Computed values

Ca$_{2}$NiFeO$_{6}$ (R$\bar{3}$) / r2SCAN+U, harmonic, at constant volume / C$_{V}$ at 298 K (harmonic, r²SCAN+U) 204 J/(mol K)
Li$_{4}$WO$_{5}$ (Cm) / r2SCAN+U, harmonic, at constant volume / C$_{V}$ at 298 K (harmonic, r²SCAN+U) 183 J/(mol K)
O3-LiCrO$_{2}$ / harmonic phonons (r2SCAN+U, with PBEsol+U's Born charges) / C$_{V}$ at 298 K (harmonic, r²SCAN+U) 72.8 J/(mol K)
perovskite KCoF$_{3}$ (Pm$\bar{3}$m) / r2SCAN+U, harmonic, at constant volume / C$_{V}$ at 298 K (harmonic, r²SCAN+U) 111.5 J/(mol K) [experimental value: heat capacity 120.7 J/(mol K) (cubic perovskite, 298 K)]